Simulation summary

Calculations on Sc2Ti2ReIn in P4/mmm with DFT-PBEsol yield an incompressibility of 103 GPa.